First-principles data

B5P3AsSb [#160] | r²SCAN | unit cell volume (hexagonal axes, 30 atoms) 399.5 Å³
Sn2InNa [#19] | r²SCAN | volume of the unit cell (Z = 4) 480.2 Å³
Tb2LaCs3Te6 [#12] | r2SCAN+rVV10 | conventional cell volume 966.2 Å³ | number of formula units Z 2
SiGe [Pmma] | PET-OMat-S (machine-learned potential) | conventional cell volume (4 atoms) 87.79 Å³
CoTa2 [#140] | EAM (force field) | volume of the unit cell 188.8 Å³ | number of formula units Z 4
ordered Ga0.8Al0.2As [#36] | r2SCAN+rVV10 | volume of the unit cell (40 atoms) 901.6 Å³
TiNb2Ba3O9 [#164] | MACE-MPA-0 (machine-learned potential) | unit-cell volume 209.5 Å³ | number of atoms in the cell 15
Ga2ZnRh2Mg [#164] | r2SCAN+SOC | conventional cell volume 86.18 Å³ | number of formula units Z 1
Cu3Ba2O5 [#65] | optPBE-vdW | unit cell volume 309.0 Å³ | number of atoms in the cell 20
FeSb2 [Pnnm] | r²SCAN | unit cell volume (6 atoms) 126.6 Å³ | volume per atom 21.10 Å³
Pt5PbP [P4/mmm] | r2SCAN+rVV10 | volume of the unit cell (Z = 1) 113.7 Å³
MoZnSe4 [#13] | OFR2 | unit cell volume (12 atoms) 262.0 Å³
LiRhCa2N [#123] | LDA | unit-cell volume 90.99 Å³ | number of formula units Z 1
LiTaWO6 [P-421m] | r²SCAN | unit cell volume (Z = 2) 203.0 Å³ | volume per atom 11.28 Å³
Rh7Al6 [R-3m] | r²SCAN | cell volume V (hexagonal axes) 521.0 Å³ | number of formula units Z 3
polar OsLiO3 | PBEsol | unit-cell volume (hexagonal axes, 30 atoms) 289.5 Å³
CdRbBr3 [#62] | HSEsol | unit cell volume 617.6 Å³ | number of atoms in the cell 20
MoTiNiO6 [#102] | r2SCAN+U | cell volume 191.2 Å³ | number of atoms in the cell 18
Cr2PbBaO5 [#29] | r2SCAN+U | cell volume (72 atoms) 1092 Å³
AuRb3CsCl3 [#221] | r2SCAN+rVV10 | conventional cell volume (Z = 1) 305.2 Å³
LuS2 [P21/c] | PBEsol | unit cell volume 219.7 Å³ | number of formula units Z 4
NpCoMg2O6 [#146] | r2SCAN+U | cell volume V (hexagonal axes) 342.6 Å³ | number of atoms in the cell 30 | volume per atom 11.42 Å³
W2N [#166] | r2SCAN+rVV10 | cell volume V (hexagonal axes, 9 atoms) 108.6 Å³
MnBiO3 [#62] | CHGNet 0.3.0 (machine-learned potential) (remark: doubtful: it relaxed to a cell whose proportions differ from the given one's by over 8%) | conventional cell volume 254.7 Å³ | number of atoms in the cell 20
Ru [Fm-3m] | PBEsol | unit cell volume 54.10 Å³ | number of atoms in the cell 4
CuNiNa2As2 [#187] | HSE06 | unit-cell volume (Z = 1) 120.9 Å³
Hf3SnH [Pm-3m] | PBEsol | cell volume V (5 atoms) 84.66 Å³
Sn3Ti2S4Se6 [#156] | PET-OMat-S+D3(BJ) (machine-learned potential) | volume of the conventional unit cell 340.9 Å³ | number of atoms in the cell 15 | volume per atom 22.72 Å³
Ca4Mn3O8 [F222] | r2SCAN+U | unit cell volume (Z = 4) 752.4 Å³
C6H12N2O4 [#2] | rVV10 | cell volume V 195.3 Å³ | number of formula units Z 1
Ti4C3Sn [#166] | PBEsol | volume of the unit cell (hexagonal axes, Z = 3) 294.3 Å³
Sn2In2Mg3 [#12] | r²SCAN | volume of the unit cell (Z = 2) 358.0 Å³